compound; symmetry; system; theory; result
Ba2Lu2O5; C2/m, No. 12; -; DFT-r2SCAN; volume 18 Å³/atom
Tl4CaBr6; R-3c; -; r²SCAN+rVV10; "quadrupole coupling size (Br) 19.7 MHz; highest NQR line (Br) 11.1 MHz"
Sr3Bi2O; Pbam; -; r²SCAN+rVV10; "mean Bader charge (Sr) 1.42 e; mean Bader charge (Bi) -1.37 e; mean Bader charge (O) -1.52 e"
Na2ZnSiTe4; I-42m, No. 121; -; r²SCAN+rVV10; "electron mass (in the ab plane) 0.30 m_e; electron mass (along c) 0.26 m_e"
Sr3MnN3; P63/m, No. 176; -; DFT-PBEsol; "resistivity at 300 K (a) 1000 μΩ cm; resistivity at 300 K (c) 72 μΩ cm"
(110) RbMnP2O7 surface; P21/c, No. 14; outermost layer O, subsurface a half-occupied layer of Rb2O2 and Rb; r²SCAN+U; theoretical gap at face 0.93 eV
Ir6Sn5Bi; P-62m, No. 189; -; DFT-r2SCAN; bulk modulus 168 GPa
SrPdHg4; Cmcm; -; DFT-r2SCAN; net magnetic moment 0.0 μB/atom